Computed values

Within r²SCAN, HfMnFe₄ intermetallic in F4̄3m is found to have a shear modulus of 78 GPa and a Young's modulus of 196 GPa.

Within vdW-DF2, the (101̄0) surface plane of ScZr₂Zn₆ intermetallic in P6/mmm (thickness t = 19.2 Å) is found to have a work function of 4.6 eV.

RhIr(BO₃)₂ in R3̄ was studied in r2SCAN shifted to the HSE06 gap, where its onset of direct absorption at 1 per μm equals 3.04 eV, its theoretical onset above band gap equals 0.03 eV, its onset of direct absorption at 10 per μm equals 3.12 eV, its direct absorption at 589 nm equals 0.00 per μm and its efficiency of an ideal solar cell 0.5 μm thick by direct absorption equals 4.1 %.

Nb4GaC2 in R-3m was studied in r²SCAN, where its unscreened plasma energy of free electrons equals 4.42 eV, its lowest plasmon equals 18.87 eV, its sunlight absorbed by an opaque piece equals 44 %, its daylight through a 10 nm film equals 17 %, its width of hyperbolic range equals 0.00 eV and its mean interband ε2 from 800 to 2500 nm equals 28.

In experiments on ZnS (phase not stated), the electronic permittivity is 5.14 (298 K) and the refractive index is 2.37 (mean index). In experiments on ZnS (wurtzite, P63mc), the size of the birefringence is 0.02. Within PBEsol, the zinc sulfide ZnS in R3m is found to have a lowest optical phonon at the zone centre (negative if imaginary) of 56.00 cm⁻¹, a mean electronic relative permittivity of 6.059, a long-wavelength refractive index (mean over directions) of 2.462 and a birefringence (extraordinary less ordinary index) of 0.013.

Within r²SCAN, Sb on Si's site next to a vacancy of Si in diamond cubic Si in Fd-3m is found to have a binding energy (positive if they attract) (Sb_Si(+1) + v_Si(0) → Sb_Si–v_Si(+1)) of 1.00 eV and a binding energy (positive if they attract) (Sb_Si(+1) + v_Si(-1) → Sb_Si–v_Si(0)) of 1.44 eV.

Gd₃CCl₃ in I4₁32 was studied in r²SCAN (remark: may be too low, without LO-TO splitting), where its highest phonon frequency equals 405 cm-1.

the zirconium niobium oxide ZrNbO₄ in P2₁/c was studied in r²SCAN, where its log moment slope with log volume equals 0.45 and its hydrostatic bulk modulus equals 225 GPa.

the potassium americium fluoride KAm₂F₈ in C2/m was studied in r²SCAN, where its plasma frequency equals 0.31 eV, its rms Fermi velocity equals 0.25 ×10⁵ m/s, its resistivity times mean free path equals 135 ×10⁻¹⁶ Ω m², its lowest plasma frequency equals 0.21 eV, its highest plasma frequency equals 0.42 eV and its resistivity times mean free path along best axis equals 83.9 ×10⁻¹⁶ Ω m².

ScTaPd₂Sn₂ intermetallic in Pmn2₁ was studied in r²SCAN, where its electrons per atom (filled shells, Sn 5s) equals 1.4, its band centre from the valence band top (filled shells, Sn 5s) equals -7.74 eV, its electrons per atom (filled shells, Sn 5p) equals 3.1 and its band centre from the valence band top (filled shells, Sn 5p) equals -2.70 eV.

Sr₂RhIr₃Ga₄ intermetallic in P4̄m2 was studied in r²SCAN (remark: metallic, and in good metals electrons carry most of the heat), where its bulk over shear modulus equals 3.00, its longitudinal sound speed equals 4.18 km/s, its transverse sound speed equals 2.01 km/s, its mean sound speed equals 2.26 km/s, its Debye temperature equals 252 K and its minimum lattice thermal conductivity equals 0.64 W/(m K).

Within r²SCAN, WMo in Cm is found to have an absorption of a small sphere in water (400 to 700 nm) of 9.4 μm²/μm³ and an absorption of a small sphere in water (700 to 1350 nm) of 5.1 μm²/μm³.